r2SCAN gives Mn₅Co₃ in Cmmm a volume of the conventional unit cell of 195.8 Å³ and a number of formula units Z of 2.